Ca2GaSn (P4/mmm) by OFR2 → cell volume (Z = 1) 102.6 Å³
Ge2Si3 (Imm2) by DFT (LDA) → volume of the conventional unit cell (20 atoms) 407.7 Å³
PbTl (R-3m) by DFT (LDA) → volume of the conventional unit cell (hexagonal axes, 6 atoms) 167.3 Å³
Rh<sub>8</sub>Th<sub>2</sub>Y<sub>3</sub>Lu<sub>3</sub> (Pm-3m) by r2SCAN+rVV10 → unit cell volume (16 atoms) 318.6 Å³
holmium manganite (HoMnO<sub>3</sub>) (P6<sub>3</sub>cm) by MS2 → unit cell volume 361.8 Å³, number of formula units Z 6
TaFeGe (P63mc) by PET-OMat-S (machine-learned potential) → cell volume V 88.48 Å³, number of atoms in the cell 6, volume per atom 14.75 Å³
Sc<sub>3</sub>SbBi<sub>2</sub> (P-3m1) by r2SCAN+SOC → unit cell volume 158.8 Å³, number of formula units Z 1
MgSn4Se5 (R-3m) by DFT-r2SCAN → unit cell volume (hexagonal axes) 782.5 Å³, number of formula units Z 3
BaAg2GeS4 (I-42m) by DFT-r2SCAN → unit cell volume (16 atoms) 379.2 Å³
MgGd<sub>3</sub>N (Pm-3m) by DFT-r2SCAN → volume of the unit cell (5 atoms) 119.5 Å³, volume per atom 23.91 Å³
MgS2 (Pa-3) by BLYP → cell volume (12 atoms) 241.7 Å³, volume per atom 20.14 Å³
Ca1 F6 Na1 Rb2 (Fm-3m, No. 225) by mBEEF → unit cell volume (40 atoms) 718.5 Å³, volume per atom 17.96 Å³
HfZr7B4N4 (Cm) by PET-OMat-S (machine-learned potential) → volume of the unit cell 412.0 Å³, number of formula units Z 2
Zn<sub>3</sub>Pd<sub>3</sub>As<sub>2</sub> (Pmm2) by DFT-PBEsol → unit cell volume (8 atoms) 119.9 Å³
FeKCs<sub>2</sub>F<sub>6</sub> double perovskite by DFT-r2SCAN → unit cell volume 738.4 Å³, number of atoms in the cell 40, volume per atom 18.46 Å³
Al<sub>2</sub>CaSi<sub>6</sub>O<sub>16</sub> (P1) by DFT-r2SCAN → unit cell volume 331.5 Å³, number of atoms in the cell 25, volume per atom 13.26 Å³
InAlN<sub>2</sub> (P4/mmm) by PET-OMat-S (machine-learned potential) → cell volume (4 atoms) 44.09 Å³
zirconium diselenide (ZrSe<sub>2</sub>) (I4<sub>1</sub>/amd) by GFN1-xTB (tight binding) → unit cell volume (Z = 4) 311.3 Å³
CuZnSc<sub>4</sub>Mg<sub>4</sub> (Cmmm) by DFT-HSE06 → unit cell volume (20 atoms) 424.4 Å³
GaPd<sub>6</sub>CaSr (Cm) by PET-OMAD-S (machine-learned potential) → cell volume 325.7 Å³, number of formula units Z 2, volume per atom 18.10 Å³
Sn<sub>3</sub>Ag<sub>6</sub>AuCu<sub>2</sub> (C2/m) by PET-OMAD-S (machine-learned potential) → unit cell volume 415.4 Å³, number of atoms in the cell 24, volume per atom 17.31 Å³
simple cubic arsenic by DFT-PBEsol → unit cell volume 19.61 Å³, number of atoms in the cell 1
NiLa<sub>6</sub>Br<sub>10</sub> (P-1) by r2SCAN+rVV10 → unit cell volume (Z = 1) 582.8 Å³
MnCoO<sub>3</sub> (R3) by DFT-r2SCAN (remark: doubtful) → cell volume (hexagonal axes, Z = 6) 286.9 Å³
Mg<sub>2</sub>HgCdSe<sub>4</sub> (Pmm2) by DFT-PBE → volume of the unit cell 228.0 Å³, number of atoms in the cell 8
ReLi<sub>4</sub>O<sub>5</sub> (I4/m) by DFT-r2SCAN → volume of the conventional unit cell 172.8 Å³, number of atoms in the cell 20
Al<sub>2</sub>IrMo<sub>5</sub> (P-4m2) by DFT-r2SCAN → unit-cell volume 120.2 Å³, number of formula units Z 1
MnW<sub>7</sub>P<sub>16</sub>O<sub>56</sub> (P-1) by DFT-HSE06 → unit cell volume (80 atoms) 1070 Å³, volume per atom 13.37 Å³
MoW<sub>2</sub>Nb (F-43m) by DFT-r2SCAN → cell volume V (16 atoms) 260.0 Å³, volume per atom 16.25 Å³
Al<sub>2</sub>CdMn (I4/mmm) by HSE12s (remark: not the ground state; doubtful) → cell volume (Z = 2) 148.1 Å³
V<sub>2</sub>SrTl<sub>4</sub>O<sub>8</sub> (I4<sub>1</sub>/a) by r2SCAN+rVV10 → unit cell volume 1059 Å³, number of atoms in the cell 60
anatase titanium dioxide (I4<sub>1</sub>/amd) by GFN1-xTB (tight binding) → volume of the conventional unit cell (Z = 4) 122.1 Å³, volume per atom 10.18 Å³